Calculated properties

CsTlMnCl$_{6}$ in F-43m was studied in HSE, where its unit cell volume equals 1089 Å³ and its number of formula units Z equals 4.
BaCa$_{2}$Zn$_{2}$Cd$_{2}$ in R-3m was studied in PET-MAD-S 1.6 (machine-learned potential), where its volume of the conventional unit cell (hexagonal axes) equals 635.7 Å³ and its number of formula units Z equals 3.
AgCd$_{2}$FeTe$_{4}$ in I-42m was studied in r2SCAN+rVV10, where its volume of the conventional unit cell (16 atoms) equals 509.9 Å³.
PtAu in Pmmn was studied in SG4, where its conventional cell volume (Z = 2) equals 63.62 Å³.
Y$_{3}$Au$_{2}$ in P4/mbm was studied in GGA-PBEsol, where its volume of the unit cell (Z = 2) equals 243.6 Å³.
Within HSE06+D3, C9H7N3OSe in P-1 is found to have a unit cell volume (Z = 2) of 459.0 Å³.
Within SevenNet-0+D3(BJ) (machine-learned potential), Ba2BiNbO6 in C2/m is found to have a unit cell volume of 320.0 Å³ and a number of formula units Z of 2.
HfSn3O8 in C2/m was studied in GGA-PBE, where its unit cell volume (24 atoms) equals 304.0 Å³.
V$_{4}$C$_{3}$ in Cmmm was studied in GFN1-xTB (tight binding), where its volume of the conventional unit cell equals 136.1 Å³ and its number of formula units Z equals 2.
Hf$_{4}$GeC$_{2}$P in P-6m2 was studied in PET-OMat-S (machine-learned potential), where its cell volume equals 124.9 Å³ and its number of atoms in the cell equals 8.
V$_{4}$Au$_{5}$N$_{3}$ in P-6m2 was studied in r²SCAN, where its conventional cell volume (Z = 1) equals 153.7 Å³.
Within DFT-LDA, ordered Cd$_{0.75}$Mg$_{0.25}$Te in P-4m2 is found to have a volume of the unit cell of 262.1 Å³ and a number of atoms in the cell of 8.
Ag$_{2}$TeI$_{6}$ in P-31m was studied in DFT-LDA, where its volume of the unit cell (9 atoms) equals 295.0 Å³.
Within r²SCAN, BaSi$_{7}$N$_{10}$ in Pc is found to have a volume of the conventional unit cell (36 atoms) of 426.6 Å³.
Within r²SCAN, CsCl-type ZrZn is found to have a unit cell volume of 36.70 Å³ and a number of formula units Z of 1.
Mg$_{4}$B$_{6}$O$_{12}$(O$_{2}$) in Fmm2 was studied in r²SCAN, where its conventional cell volume equals 873.6 Å³ and its number of atoms in the cell equals 96.
Within r2SCAN+SOC, HfTiTaN$_{3}$ in I4mm is found to have a unit cell volume (12 atoms) of 128.5 Å³.
Within SevenNet-0 (machine-learned potential), Ni$_{3}$AgAl$_{4}$ in R3m is found to have a unit cell volume (hexagonal axes) of 349.5 Å³ and a number of formula units Z of 3.
CaZn$_{7}$O$_{8}$ in P3m1 was studied in vdW-DF2, where its unit cell volume equals 217.9 Å³ and its number of formula units Z equals 1.
Within PET-OMAD-S (machine-learned potential), AgPdPb$_{8}$ in C222 is found to have a cell volume V (Z = 2) of 556.7 Å³.
Within r2SCAN+rVV10, CuAsO$_{4}$ in C2/c is found to have a cell volume (24 atoms) of 312.0 Å³ and a volume per atom of 13.00 Å³.
LiTaO3 in C2/m was studied in revPBE, where its volume of the conventional unit cell equals 257.2 Å³ and its number of atoms in the cell equals 20.
Within r²SCAN, Na$_{3}$PbF$_{6}$ in P2$_{1}$/c is found to have a volume of the conventional unit cell of 288.6 Å³ and a number of atoms in the cell of 20.
PtAlSi in F-43m was studied in DFT-LDA, where its unit cell volume (12 atoms) equals 190.7 Å³ and its volume per atom equals 15.89 Å³.